DFT results

formula & space group & functional & remark & result \\
\hline
NbKRb2O4 & I-42m & vdW-DF2 & - & unit-cell volume (16 atoms) 393.2 Å³ \\
Mo6SbS8 & R-3 & GFN1-xTB (tight binding) & - & unit cell volume (hexagonal axes) 830.5 Å³; number of formula units Z 3 \\
jeppeite (K2Ti6O13) & C2/m & optB88-vdW & - & unit-cell volume (42 atoms) 537.6 Å³; volume per atom 12.80 Å³ \\
NbScH2 & Pmmm & PBE & - & unit cell volume 46.60 Å³; number of formula units Z 1 \\
ZnCd3STe3 & Amm2 & HISS & - & volume of the unit cell (16 atoms) 489.6 Å³ \\
Te2PtS6 & C2/m & r2SCAN+D3(BJ) & - & unit cell volume 428.2 Å³; number of atoms in the cell 18 \\
BiCuSb & I4mm & rVV10 & - & volume of the unit cell 150.4 Å³; number of atoms in the cell 6; volume per atom 25.07 Å³ \\
Ni(SCN)2 & C2/m & r2SCAN+rVV10 & - & cell volume 218.7 Å³; number of formula units Z 2; volume per atom 15.62 Å³ \\
CrCm2SbO7 & Imma & r2SCAN+U & - & cell volume (44 atoms) 560.6 Å³ \\
InSb (indium antimonide) & P4/mmm & PBE & - & cell volume V 55.58 Å³; number of atoms in the cell 2; volume per atom 27.79 Å³ \\
LaScTi2O6 & R3 & PBEsol & - & cell volume (hexagonal axes, Z = 3) 355.3 Å³; volume per atom 11.84 Å³ \\
MgAg2SiPo4 & I-4 & r²SCAN & - & unit cell volume (16 atoms) 553.0 Å³ \\
La3BaSb3 & R3c & r2SCAN+rVV10 & - & unit cell volume (hexagonal axes) 1431 Å³; number of atoms in the cell 42; volume per atom 34.06 Å³ \\
GeIn2Te4 & R-3m & r2SCAN+rVV10 & - & volume of the unit cell (hexagonal axes) 631.6 Å³; number of formula units Z 3; volume per atom 30.07 Å³ \\
Os4Au5 & I4/mmm & r²SCAN & - & volume of the conventional unit cell (Z = 2) 287.9 Å³ \\
Ga4Ir3MgSr2 & P-4m2 & r²SCAN & - & unit-cell volume (Z = 1) 197.8 Å³ \\
HgCsSF & C2/m & HSE06 & - & volume of the conventional unit cell (16 atoms) 551.5 Å³ \\
Bi2GaIn & I-42d & r²SCAN & - & cell volume 562.4 Å³; number of formula units Z 4 \\
Hf3Zr2O10 & R-3m & PBEsol & - & unit cell volume (hexagonal axes) 479.8 Å³; number of formula units Z 3; volume per atom 10.66 Å³ \\
WMoRu2 & I4/mmm & vdW-DF-cx & - & unit-cell volume 116.9 Å³; number of formula units Z 2; volume per atom 14.61 Å³ \\
CoCuSb6 & Pmn21 & PBE+D3(BJ) & - & volume of the conventional unit cell 360.1 Å³; number of atoms in the cell 16 \\
Sc4Cu3Al & P4/mmm & r²SCAN & - & volume of the conventional unit cell 141.4 Å³; number of atoms in the cell 8 \\
NiRhIr2 & I-4m2 & PET-OMat-S (machine-learned potential) & - & unit cell volume (8 atoms) 108.1 Å³ \\
bcc Fe & Im-3m & EAM (force field) & - & unit cell volume 23.55 Å³; number of atoms in the cell 2; volume per atom 11.78 Å³ \\
NaIrS2 & R-3m & r²SCAN & - & cell volume V (hexagonal axes, Z = 3) 213.1 Å³ \\
PbCdSn2S4 & I4/mmm & SevenNet-0 (machine-learned potential) & - & unit cell volume (16 atoms) 390.7 Å³; volume per atom 24.42 Å³ \\
Ga3Ca7N2 & Cmmm & r2SCAN+rVV10 & - & unit cell volume (24 atoms) 547.0 Å³ \\
CoTa & Pm-3m & r²SCAN & not the ground state & unit-cell volume (2 atoms) 28.99 Å³ \\
C24H14N2O2S2 & P2_1/c & LDA & - & unit-cell volume (Z = 2) 825.5 Å³ \\
SnGe2Se3 & Cm & r²SCAN & - & cell volume (Z = 2) 302.1 Å³ \\
ZnGaAsS & R3m & PET-OMAD-S (machine-learned potential) & - & unit cell volume (hexagonal axes, 12 atoms) 252.5 Å³ \\
ZrMnO3 & R-3 & rigid-ion Morse (force field) & - & unit cell volume (hexagonal axes, 30 atoms) 380.7 Å³ \\